Computed values

* Fm-3m PbTe(110) on Fd-3m MgAl2O4(110): r2SCAN+rVV10 with HSE06 band edges valence offset (film less substrate) 3.28 eV
* CdGeAs2 (110)/AlInP2 (112) [zincblende (110)]: r2SCAN+rVV10 with dielectric-dependent hybrid r2SCAN band edges (remark: not checked against measurements) valence offset (film less substrate) 0.74 eV, conduction offset (film less substrate) -1.18 eV
* AlP (110)/CuBr (110): r2SCAN+rVV10 (remark: not checked against measurements) valence offset (film less substrate) -0.88 eV, conduction offset (film less substrate) 0.14 eV
* AuI (001)/KMgF3 (100): r2SCAN+rVV10 with HSE06 band edges valence offset (film less substrate) 4.29 eV, conduction offset (film less substrate) -3.40 eV